Calculated properties

According to DFT-r2SCAN, tetragonal CaO<sub>4</sub>S (I4<sub>1</sub>/amd) has a unit-cell volume (Z = 4) of 296.9 Å³.

At the DFT-HSE06 level, monoclinic N<sub>3</sub>Ta<sub>2</sub>W (Cm) shows a unit cell volume (12 atoms) of 125.4 Å³.

At the DFT-PBE level, tetragonal CHf<sub>2</sub>N<sub>2</sub>Zr (I4/mmm) shows a volume of the conventional unit cell (Z = 2) of 144.2 Å³.

According to SevenNet-0 (machine-learned potential), monoclinic AgInO (C2/m) has a unit cell volume (Z = 8) of 480.3 Å³ and a volume per atom of 20.01 Å³.

At the DFT-r2SCAN level, orthorhombic AsIn<sub>4</sub>P<sub>3</sub> (Amm2) shows a volume of the unit cell of 422.6 Å³ and a number of formula units Z of 2.

At the PET-MAD-S 1.6 (machine-learned potential) level, HfZrH4 (R-3m) shows a volume of the unit cell (hexagonal axes) of 161.9 Å³ and a number of atoms in the cell of 18.

At the r2SCAN+rVV10 level, Sr2ZnPAs (P21/m) shows a unit cell volume of 273.9 Å³ and a number of formula units Z of 2.

According to DFT (LDA), hexagonal GaIrTi (P6<sub>3</sub>/mmc) has a unit cell volume (6 atoms) of 85.04 Å³.

According to r2SCAN+rVV10, monoclinic Co<sub>3</sub>Hf<sub>6</sub>NiSi<sub>6</sub> (Cm) has a conventional cell volume (32 atoms) of 475.9 Å³ and a volume per atom of 14.87 Å³.

According to PW91, Si-XII has a volume of the conventional unit cell (hexagonal axes, 24 atoms) of 438.9 Å³.

According to DFT-r2SCAN, Th2SbPTe2 (P-4m2) has a unit cell volume (Z = 1) of 170.6 Å³.

According to r2SCAN-L, monoclinic Al<sub>2</sub>AsB<sub>2</sub>P<sub>3</sub> (Pm) has a unit-cell volume of 130.3 Å³ and a number of atoms in the cell of 8.

At the PBE+D3(BJ) level, trigonal Bi<sub>8</sub>Se<sub>3</sub>Te (P3m1) shows a cell volume V (12 atoms) of 372.8 Å³ and a volume per atom of 31.07 Å³.

According to PET-OMat-S (machine-learned potential), orthorhombic B<sub>4</sub>MgSc (Immm) has a cell volume of 118.0 Å³ and a number of atoms in the cell of 12.

At the DFT (LDA) level, trigonal GeSe<sub>3</sub>Sn<sub>2</sub> (P-3m1) shows a volume of the unit cell of 143.3 Å³ and a number of formula units Z of 1.

At the DFT (LDA) level, Heusler Fe<sub>2</sub>MnSi (remark: not the ground state) shows a conventional cell volume of 163.4 Å³ and a number of atoms in the cell of 16.